DFT results

At the r2SCAN level, a Pt3Bi gate electrode on a-HfSiO4 (remark: a learned potential made the glass) shows a workfunction of the detached gate metal of 4.05 eV and a W_sep (unrelaxed) of 0.432 J m⁻².
According to r2SCAN, a CdW gate electrode on a-HfSiO4 (remark: a learned potential made the glass) has a workfunction of the detached gate metal of 3.88 eV and a W_sep (unrelaxed) of 0.443 J m⁻².
According to r2SCAN, a crystalline Ta3ZrC4 gate electrode on a-HfO2, with 4.5 interfacial O atoms per nm² (remark: a learned potential made the glass) has a workfunction of the detached gate metal of 4.973 eV.
At the r2SCAN level, a crystalline NbZrC2 gate electrode on a-Al2O3, with 2 interfacial O atoms per nm² (remark: a learned potential made the glass) shows a workfunction of the detached gate metal of 4.544 eV and a W_sep (unrelaxed) of 3.111 J m⁻².
According to r2SCAN, a Tl3Hf gate electrode on a-ZrO2 (remark: a learned potential made the glass) has a workfunction of the detached gate metal of 3.54 eV and a W_sep (unrelaxed) of 1.33 J m⁻².
According to r2SCAN, La3Ru on amorphous HfO2 (remark: a learned potential made the glass) has a workfunction of the detached gate metal of 2.633 eV.